First-principles data

With PBEsol, we obtain for tetragonal ordered Ta0.5Nb0.5Ru (P4/mmm) a volume of 16 Å³ per atom. With revPBE, we obtain for orthorhombic GdLaRu4Si4 (Cmmm) (under biaxial strain of +1% in the (010) plane) a net magnetic moment of 0.7 μB per atom. With HSE06@PBE, we obtain for rutile ZnF2 (under biaxial strain of +3% in the (001) plane) a computed smallest direct gap of 6.162 eV. In experiments on unstrained ZnF2 (P42/mnm), the band gap is 7.0 eV. Calculations on bcc Li with PBEsol yield a bulk modulus of 13 GPa. As measured, Li (Im-3m) has a bulk modulus of 12.1 GPa. With HSE06+D3, we obtain for Bi2O2Se (I4/mmm) a computed least direct gap of 2.32 eV, a density of 9.99 g/cm³ and an energy above competing phases of -82 meV/atom. With r2SCAN, we obtain for a (100)-oriented surface of tetragonal GeAs a surface energy of 0.4 J/m². With r2SCAN, we obtain for KCaBi (Pnma) (no spin) a volume of 38 Å³ per atom. With r2SCAN, we obtain for trigonal LiMn2Sb2 (P-3m1) a density of 5.01 g/cm³, a cohesive energy of 2.90 eV/atom and a states at Fermi level of 0.40 per eV per atom. Calculations on half-Heusler HfNiSn (under biaxial strain of +3.6% in the (001) plane) with PBEsol (remark: without LO-TO splitting) yield a highest zone-center phonon frequency of 209 cm⁻¹. Calculations on a (110)-oriented surface of roquesite (CuInS2) (9.7 Å thin film) with HSE03 yield a surface electron affinity of 4.2 eV. In the lab, CuInS2 (chalcopyrite, I-42d) shows a surface electron affinity of 4.04 eV. Calculations on tetragonal K5LiO2S (P4/mmm) with PBEsol, with HSE06's band energies yield a hole mobility in the basal plane, where the crystal is tetragonal, trigonal or hexagonal of 1 cm²/(V s) and an acoustic phonons' share of the holes' resistance, to the nearest 5% of 0.0 %. With r²SCAN+U+rVV10, we obtain for monoclinic CrOF2 (Cc) a computed band gap of 0.4 eV.